Computed values

[r2SCAN] orthorhombic Sc2Pd3In5 (Cmc2_1): volume of the conventional unit cell (40 atoms) = 815.6 Å³
[PET-OMAD-S (machine-learned potential)] KRb3AuBr2Cl (Pm): unit cell volume (Z = 1) = 303.1 Å³
[CHGNet 0.3.0 (machine-learned potential)] tetragonal Hf4CoP (P4/mcc): unit cell volume (12 atoms) = 218.2 Å³
[PBEsol] monoclinic Cu4CdAl (C2/m): unit-cell volume = 157.8 Å³, number of formula units Z = 2, volume per atom = 13.15 Å³
[HSE06] rhombohedral CsNCO (R3m): unit cell volume (hexagonal axes, 12 atoms) = 331.7 Å³
[r2SCAN] 3C-gallium phosphide: unit cell volume = 164.5 Å³, number of formula units Z = 4, volume per atom = 20.56 Å³
[PET-MAD-S 1.6 (machine-learned potential)] wurtzite aluminum arsenide (P6_3mc): unit cell volume (Z = 2) = 91.78 Å³
[PBE] orthorhombic Na2ZnS2 (Ibam): conventional cell volume = 431.6 Å³, number of atoms in the cell = 20, volume per atom = 21.58 Å³
[PET-OMAD-S (machine-learned potential)] rhombohedral Ir3TeS (R3): unit-cell volume (hexagonal axes, 15 atoms) = 264.9 Å³, volume per atom = 17.66 Å³
[PBE] LiB2F7 (P21): conventional cell volume = 265.2 Å³, number of formula units Z = 2
[PBE] monoclinic Fe4Ni3 (C2/m): volume of the unit cell (14 atoms) = 159.9 Å³
[PBEsol] monoclinic Ba2EuCu6Al3 (C2/m): unit cell volume = 509.7 Å³, number of formula units Z = 2
[PBEsol] Hf2TiMo9 (Immm): volume of the unit cell (Z = 2) = 384.2 Å³, volume per atom = 16.01 Å³
[r2SCAN] orthorhombic YCuAl2 (Cmcm): unit cell volume = 302.4 Å³, number of formula units Z = 4, volume per atom = 18.90 Å³
[PET-OMat-S (machine-learned potential)] hexagonal HfTaN2 (P-6m2): cell volume V = 44.55 Å³, number of formula units Z = 1
[PBEsol] ScLuAl2O6 (P-3m1): unit cell volume (10 atoms) = 108.1 Å³
[r2SCAN] cubic GaSn7 (P-43m): unit-cell volume (8 atoms) = 268.9 Å³, volume per atom = 33.61 Å³
[r2SCAN+rVV10] rhombohedral Bi2GeTe4 (R3m): volume of the unit cell (hexagonal axes, Z = 3) = 685.4 Å³
[SevenNet-l3i5 (machine-learned potential)] PtPd2Ge4 (R-3m): volume of the conventional unit cell (hexagonal axes, Z = 3) = 375.0 Å³, volume per atom = 17.86 Å³
[PBEsol] monoclinic InB3N4 (Cm): volume of the conventional unit cell (Z = 2) = 163.4 Å³
[r2SCAN] hexagonal PrNiZn4 (P-6m2): volume of the conventional unit cell = 99.42 Å³, number of formula units Z = 1, volume per atom = 16.57 Å³
[MACE-MPA-0 (machine-learned potential)] rock salt gadolinium monosulfide: unit cell volume = 177.5 Å³, number of atoms in the cell = 8, volume per atom = 22.19 Å³
[r2SCAN] orthorhombic SrPtH4 (Immm): unit cell volume = 147.9 Å³, number of atoms in the cell = 12
[PBE+D3(BJ)] orthorhombic Sb2Se3 (antimony selenide) (Pnma): volume of the unit cell (20 atoms) = 528.7 Å³, volume per atom = 26.43 Å³
[SCAN] monoclinic InGaAl6N8 (C2/m): cell volume V = 287.3 Å³, number of formula units Z = 2
[r2SCAN] trigonal Cs27Ga11Te10 (P3): cell volume (Z = 1) = 2300 Å³
[r2SCAN] orthorhombic HfTi2Pt4Sb4 (Fmm2): cell volume V (Z = 4) = 962.9 Å³
[SevenNet-0 (machine-learned potential)] orthorhombic Pb4TeSeS2 (Fmm2): cell volume = 1062 Å³, number of formula units Z = 4
[PBEsol] tetragonal BaHf2N3 (I4/mmm): unit-cell volume = 186.2 Å³, number of formula units Z = 2, volume per atom = 15.52 Å³
[r2SCAN+D3(BJ)] monoclinic SO3 (sulfur trioxide) (P2_1/c): unit cell volume = 202.1 Å³, number of atoms in the cell = 16, volume per atom = 12.63 Å³
[r2SCAN] monoclinic BaCr2SnS5 (C2/m): unit cell volume (36 atoms) = 870.5 Å³, volume per atom = 24.18 Å³
[MACE-MPA-0 (machine-learned potential)] tetragonal BaSrZrSnO6 (P4_2/mmc): conventional cell volume (Z = 2) = 293.6 Å³